Calculated properties

formula & symmetry & method & linear pressure coefficient of E_g [meV/GPa] & calculated band gap volume deformation potential [eV] & calculated volume deformation potential of the minimum direct band gap [eV] & bulk modulus under hydrostatic loading [GPa] \\
\hline
monoclinic Ca3O12Sn4Sr & Pm & r²SCAN & 59.9 & -9.87 & -10.3 & 165 \\